DFT-r2SCAN predicts that Sc5MgAg3 (P63/mcm) has a nearest neighbours (Sc–Ag) of 2.78 Å, a nearest neighbours (Mg–Mg) of 3.08 Å and a nearest neighbours (Sc–Sc) of 3.08 Å.
DFT-r2SCAN gives Sc2Ir5ZnSi2 (No. 127) a nearest neighbours (Ir–Si) of 2.37 Å, a nearest neighbours (Sc–Si) of 2.64 Å and a nearest neighbours (Ir–Zn) of 2.66 Å.
r²SCAN+rVV10 gives Sr3Au2Zn2Sb4 (No. 164) a nearest neighbours (Au–Sb) of 2.68 Å, a nearest neighbours (Zn–Sb) of 2.76 Å and a nearest neighbours (Sr–Sb) of 3.36 Å.
DFT-r2SCAN predicts that Co2Te3 (No. 167) has a nearest neighbours (Co–Te) of 2.60 Å.
DFT-r2SCAN gives Ta2IrAu (No. 123) a nearest neighbours (Ta–Ir) of 2.78 Å and a nearest neighbours (Au–Au) of 2.85 Å.
r²SCAN+rVV10 gives KZnInP2 (No. 12) a nearest neighbours (Zn–P) of 2.44 Å, a nearest neighbours (In–P) of 2.53 Å and a nearest neighbours (K–P) of 3.23 Å.
DFT-r2SCAN gives PdPt9Zn2 (No. 123) a nearest neighbours (Pt–Zn) of 2.73 Å, a nearest neighbours (Pt–Pt) of 2.74 Å and a nearest neighbours (Pd–Pt) of 2.77 Å.
r²SCAN+rVV10 gives C6H8CdI2N4 (No. 15) a nearest neighbours (N–H) of 1.02 Å, a nearest neighbours (C–H) of 1.08 Å, a nearest neighbours (C–N) of 1.33 Å, a nearest neighbours (Cd–N) of 2.33 Å and a nearest neighbours (H–I) of 2.76 Å.
DFT-r2SCAN gives Cu3Se2F2 (No. 14) a nearest neighbours (Cu–F) of 1.94 Å and a nearest neighbours (Cu–Se) of 2.35 Å.
r²SCAN+rVV10 predicts that CsRb2CuO2 (I4/mmm) has a nearest neighbours (Cu–O) of 1.78 Å, a nearest neighbours (Rb–O) of 2.77 Å and a nearest neighbours (Cs–Cu) of 3.54 Å.
DFT-r2SCAN gives Ba6In2P (No. 14) a nearest neighbours (Ba–P) of 3.07 Å and a nearest neighbours (Ba–In) of 3.71 Å.
DFT-r2SCAN predicts that CaPtGa2Al (No. 44) has a nearest neighbours (Pt–Al) of 2.48 Å, a nearest neighbours (Pt–Ga) of 2.48 Å and a nearest neighbours (Ca–Ga) of 3.17 Å.